| formula | symmetry | theory | μ_Cr [μB] |
|---|---|---|---|
| K₂CrO₃ | C2/c | r²SCAN+U | 1.57 |